{"compound": "trigonal Cd3TeSe2", "space_group": "P3m1", "method": "r²SCAN+rVV10", "unit cell volume (Z = 2) [Å³]": 364.8}
{"compound": "tetragonal Sn8GePb7", "space_group": "P-4", "method": "PET-OMat-S (machine-learned potential)", "unit cell volume (Z = 1) [Å³]": 621.6}
{"compound": "tetragonal HfGeS4", "space_group": "I4_1/a", "method": "DFT-r2SCAN", "unit cell volume (24 atoms) [Å³]": 464.4}
{"compound": "tetragonal samarium protactinium oxide SmPaO4", "space_group": "I4_1/amd", "method": "DFT-r2SCAN", "unit cell volume [Å³]": 320.4, "number of atoms in the cell": 24}
{"compound": "tetragonal Mo-Al compound MoAl4", "space_group": "I4/m", "method": "SevenNet-0 (machine-learned potential)", "remark": "doubtful: it relaxed to a cell whose proportions differ from the given one's by over 8%", "unit cell volume [Å³]": 153.5, "number of atoms in the cell": 10}
{"compound": "tetragonal cesium sodium magnesium selenide CsNaMgSe2", "space_group": "I-4m2", "method": "r²SCAN+rVV10", "unit cell volume [Å³]": 298.4, "number of formula units Z": 2, "volume per atom [Å³]": 29.84}
{"compound": "orthorhombic copper indium tin oxide CuInSnO4", "space_group": "Imma", "method": "DFT-r2SCAN", "unit cell volume [Å³]": 365.0, "number of formula units Z": 4, "volume per atom [Å³]": 13.04}
{"compound": "bcc elemental rubidium", "method": "DFT-PBE", "unit cell volume (2 atoms) [Å³]": 181.4}
{"compound": "Mg2Co3Pt3C2", "space_group": "P-4m2", "method": "MACE-MPA-0 (machine-learned potential)", "unit cell volume [Å³]": 125.4, "number of atoms in the cell": 10, "volume per atom [Å³]": 12.54}
{"compound": "Sb3AsS6", "space_group": "P-1", "method": "r²SCAN+rVV10", "unit cell volume (Z = 2) [Å³]": 510.0, "volume per atom [Å³]": 25.50}
{"compound": "ReCoB2", "space_group": "Amm2", "method": "DFT-PBEsol", "unit cell volume [Å³]": 70.77, "number of atoms in the cell": 8, "volume per atom [Å³]": 8.846}
{"compound": "hexagonal tantalum vanadium silicide Ta2V3Si", "space_group": "P6_3/mmc", "method": "DFT-PBE", "unit cell volume [Å³]": 177.2, "number of formula units Z": 2}
{"compound": "hexagonal KNaSeS", "space_group": "P6_3mc", "method": "r²SCAN+rVV10", "unit cell volume [Å³]": 223.2, "number of formula units Z": 2, "volume per atom [Å³]": 27.90}
{"compound": "rhombohedral Sr4Ga6O12(O2)", "space_group": "R3", "method": "DFT-HSE06", "unit cell volume (hexagonal axes) [Å³]": 1216, "number of formula units Z": 3, "volume per atom [Å³]": 16.89}
{"compound": "monoclinic Sr-Ca-Au-Ga compound SrCaAu2Ga2", "space_group": "C2/m", "method": "DFT-r2SCAN", "unit cell volume [Å³]": 278.7, "number of formula units Z": 2}
{"compound": "hexagonal molybdenum monophosphide (MoP)", "space_group": "P6_3/mmc", "method": "HISS", "unit cell volume (8 atoms) [Å³]": 111.5}
{"compound": "triclinic (C3AsN3BrF7)(C3AsN3F8)3", "space_group": "P1", "method": "HSE06+D3", "unit cell volume (Z = 1) [Å³]": 835.2, "volume per atom [Å³]": 13.92}
{"compound": "trigonal hafnium titanium nitride HfTi2N3", "space_group": "P-3m1", "method": "SevenNet-0 (machine-learned potential)", "unit cell volume (Z = 1) [Å³]": 61.95}
{"compound": "HfGaAl", "space_group": "Imma", "method": "PET-OMat-S (machine-learned potential)", "unit cell volume (12 atoms) [Å³]": 205.3, "volume per atom [Å³]": 17.11}
{"compound": "PdNiSi2", "space_group": "Pmn21", "method": "vdW-DF", "unit cell volume [Å³]": 116.1, "number of formula units Z": 2}
{"compound": "fcc elemental lithium", "method": "DFT-r2SCAN", "unit cell volume (4 atoms) [Å³]": 84.06, "volume per atom [Å³]": 21.02}
{"compound": "RbCdBr3", "space_group": "Pm-3m", "method": "SevenNet-0 (machine-learned potential)", "unit cell volume (5 atoms) [Å³]": 173.3, "volume per atom [Å³]": 34.66}
{"compound": "monoclinic potassium sodium chromium oxide K2NaCr8O17", "space_group": "Cm", "method": "PBE+U", "unit cell volume [Å³]": 701.1, "number of formula units Z": 2}
{"compound": "hexagonal tin germanide SnGe", "space_group": "P6_3/mmc", "method": "DFT-PBE", "unit cell volume [Å³]": 100.5, "number of formula units Z": 2, "volume per atom [Å³]": 25.12}
{"compound": "In4SSe3Te2", "space_group": "R3m", "method": "rVV10", "unit cell volume (hexagonal axes) [Å³]": 833.4, "number of formula units Z": 3}
{"compound": "Si2CGe", "space_group": "P63mc", "method": "optB88-vdW", "unit cell volume [Å³]": 125.6, "number of formula units Z": 2, "volume per atom [Å³]": 15.70}
{"compound": "monoclinic Mn-Fe-Pt-Co compound MnFe2PtCo2", "space_group": "P2/m", "method": "DFT-r2SCAN", "unit cell volume (Z = 1) [Å³]": 76.39, "volume per atom [Å³]": 12.73}
{"compound": "orthorhombic manganese tungsten boride MnWB4", "space_group": "Immm", "method": "DFT-PBEsol", "unit cell volume [Å³]": 99.05, "number of atoms in the cell": 12, "volume per atom [Å³]": 8.254}
{"compound": "triclinic rubidium thallium bromide RbTlBr3", "space_group": "P-1", "method": "r²SCAN+rVV10", "unit cell volume (Z = 4) [Å³]": 655.2}
{"compound": "monoclinic pentalithium gallate (Li5GaO4)", "space_group": "P2/m", "method": "DFT-r2SCAN", "unit cell volume (Z = 1) [Å³]": 81.61}
{"compound": "orthorhombic CdAsP", "space_group": "I2_12_12_1", "method": "DFT-HSE06", "unit cell volume (12 atoms) [Å³]": 286.9, "volume per atom [Å³]": 23.91}
{"compound": "Hf6Hg4C5", "space_group": "P-3m1", "method": "DFT-r2SCAN", "unit cell volume [Å³]": 238.9, "number of formula units Z": 1}